Computed values

AlCe3 (P63/mmc) | r²SCAN | unit cell dimension a: 6.764 Å | c: 5.335 Å [measured: a = 7.04, c = 5.45 Å (hexagonal)]